Computed values

Q: What does r2SCAN give for CaP4O11 in P21/c, monoclinic?
A: The heat capacity at constant volume (50 K) is 46 J/(mol K), the heat capacity at constant volume (100 K) is 104 J/(mol K), the heat capacity at constant volume (200 K) is 192 J/(mol K), the heat capacity at constant volume (298 K) is 248 J/(mol K), the heat capacity at constant volume (600 K) is 334 J/(mol K) and the heat capacity at constant volume (1000 K) is 371 J/(mol K).

Q: What does r2SCAN+rVV10 give for SiSeS in Ima2?
A: The heat capacity at constant volume (50 K) is 21.0 J/(mol K), the heat capacity at constant volume (100 K) is 36.0 J/(mol K), the heat capacity at constant volume (200 K) is 54.6 J/(mol K), the heat capacity at constant volume (298 K) is 63.3 J/(mol K), the heat capacity at constant volume (600 K) is 71.4 J/(mol K) and the heat capacity at constant volume (1000 K) is 73.5 J/(mol K).